Computed values

formula  symmetry  case  theory  remark  CBM effective mass [mₑ]
monoclinic KLaTiS4  P21/m  -  r2SCAN+rVV10  -  2.30
hexagonal ordered Ge0.75Si0.25C  P-6m2  -  GLLB-SC  -  0.46
monoclinic ordered GeS1.5Se0.5  Cm  -  rVV10  -  0.55
As6WO12  R-3  -  DFT (r2SCAN)  doubtful  1.73
monoclinic Na6Ga2As3P  Cm  -  AM05  -  0.11
orthorhombic CsMgAlH6  Imma  -  DFT (r2SCAN)  -  0.73
monoclinic ordered Sr3Sb0.5P1.5  P21/m  -  r2SCAN+rVV10  -  0.46
monoclinic C3H9ClSn  P21/m  at p = 1 GPa  r2SCAN+D3(BJ)  -  0.61
monoclinic CsBe2Cl5  C2  -  r2SCAN+rVV10  -  0.55
orthorhombic ordered FrI0.75Cl0.25  Cmmm  -  r2SCAN+rVV10  -  0.33
tetragonal Rb2NiBr5  I4mm  -  r2SCAN+U+rVV10  -  1.60
monoclinic KTlSO4  P21/m  -  DFT (r2SCAN)  -  1.00
hexagonal Ce3CuSnS7  P63  -  DFT (r2SCAN)  -  13.00
monoclinic Cu3TiO4  P21/c  -  r2SCAN+U  -  7.20
half-Heusler TiNiGe  F-43m  -  DFT-PBEsol  -  0.88
BaPm2PdO5  P4/mbm  -  DFT (r2SCAN)  -  3.40